First-principles data

* HgZn2Se3 (space group Imm2, No. 44), pair: Hg Zn: a learned potential, in random cells that it relaxed and DFT didn't E_ord (MLIP energies, cells relaxed with the MLIP and not DFT) 4 meV per atom